Computed values

Task: estimate the r²SCAN with HSE06 band edges result for the N_i defect in β-Si3N4 (growth conditions giving the lowest defect formation energy).
Answer: E_f(q = -3, EF = E_VBM) 15.81 eV

Task: estimate the r2SCAN result for the Li3PrSb2(01-11) surface (space group P-3m1) (outermost layer a half layer of Li, subsurface Li and Sb).
Answer: Li surface-atom displacement along the outward normal, referenced to the slab center -0.53 angstrom

Task: estimate the PBEsol result for ordered ZrIn0.5Al0.5 (space group P4/mmm).
Answer: incompressibility 107 GPa

Task: estimate the r2SCAN result for La2Sc2O5 (space group Imma).
Answer: CIELAB lightness 47, a* coordinate in CIELAB color space 4, CIELAB b* (+ yellow, − blue) 5 and C* value in CIELAB color space 6